| Compound | Symmetry | System | Functional | E_strain [meV/atom] | τ [GPa] |
|---|---|---|---|---|---|
| CuC2N3 | Cmcm | strained +3.6% in shear between [001] and [100] | PBEsol+D3 | 0.026 | 0.007 |